DFT results

1. orthorhombic CdBeS<sub>2</sub> (space group Pna2<sub>1</sub>, no. 33): TASK excess of the minimum direct energy gap over E<sub>g</sub> (DFT, TASK functional) 0.00 eV
2. Ti6Sn7O26 (space group P21/c): TASK excess of the minimum direct energy gap over E<sub>g</sub> (DFT, TASK functional) 0.00 eV
3. triclinic SnAsS (space group P-1, no. 2): TASK excess of the minimum direct energy gap over E<sub>g</sub> (DFT, TASK functional) 0.63 eV
4. monoclinic Al<sub>2</sub>TiO<sub>5</sub> (space group C2/c, no. 15): TASK excess of the minimum direct energy gap over E<sub>g</sub> (DFT, TASK functional) 0.21 eV